- Al27BiP26 (#216), carriers: holes: DFT-HSE06 smallest eigenvalue of the hole effective mass tensor (HSE06, spin-orbit interaction neglected) 0.76 m_0, non-SOC HSE06 hole mass in the direction of largest mass 0.76 m_0, assured DOS mass m_d* for holes from non-SOC HSE06 1.88 m_0, N_v*K* for holes (HSE06 without SOC) 3.9, assured hole complexity factor calculated with the HSE06 hybrid functional neglecting spin–orbit coupling 3.9, smallest same-k energy spacing of the two uppermost valence bands near the band edge in HSE06 without spin-orbit interaction 0.00 eV